{"compound": "MgZnO2", "space_group": "P-4m2", "system": "(100) in-plane biaxial strain of +0.8%", "method": "r2SCAN meta-GGA", "volume [Å³ per atom]": 11.9}
{"compound": "SrMgZnN2", "space_group": "Pnma", "method": "HSEsol", "volume [Å³ per atom]": 13.1}